PBEsol+DMFT predicts that Ta4V2N3 in C2/m has a coefficient of the T-linear term in the electronic heat capacity of 13.176 mJ/(mol K²).